{"formula": "Cs2ThW3O12", "sg": "R-3m", "xc": "r2SCAN shifted to the HSE06 gap", "refractive index for 589 nm light polarised normal to the c axis": 2.18, "RI at 589 nm (along c)": 2.24}
{"formula": "K2LiCrBr6", "sg": "P-3m1", "xc": "r2SCAN+U+rVV10 shifted to the HSE06 gap", "refractive index for 589 nm light polarised normal to the c axis": 1.94, "RI at 589 nm (along c)": 1.93}
{"formula": "ordered Hg0.4Cd0.6Se0.2S0.8", "sg": "I-4m2", "xc": "r2SCAN+rVV10 shifted to the HSE06 gap", "refractive index for 589 nm light polarised normal to the c axis": 2.61, "RI at 589 nm (along c)": 2.73}
{"formula": "Ac3Al2RhO9", "sg": "P-3m1", "xc": "r2SCAN shifted to the HSE06 gap", "refractive index for 589 nm light polarised normal to the c axis": 2.12, "RI at 589 nm (along c)": 2.13}
{"formula": "TlPbDyBr6", "sg": "P-31c", "xc": "r2SCAN+rVV10 shifted to the HSE06 gap", "refractive index for 589 nm light polarised normal to the c axis": 2.09, "RI at 589 nm (along c)": 2.04}
{"formula": "C16H14I2N2", "sg": "P21/c", "xc": "r2SCAN+rVV10 shifted to the HSE06 gap", "refractive index nb at 589 nm": 1.85, "RI at 589 nm (almost normal to the bc plane)": 1.88, "principal refractive index at 589 nm (axis inclined 9° to c)": 2.07}
{"formula": "Na3MnH8", "sg": "I-42m", "xc": "r2SCAN shifted to the HSE06 gap", "refractive index for 589 nm light polarised normal to the c axis": 1.84, "RI at 589 nm (along c)": 1.86}
{"formula": "AgAuBr2F3", "sg": "P-1", "xc": "r2SCAN shifted to the HSE06 gap", "index of refraction along a at a wavelength of 589 nm": 1.19, "principal refractive index at 589 nm (axis inclined 38° to c)": 2.36, "n (λ = 589 nm, E at 35° to b)": 3.42}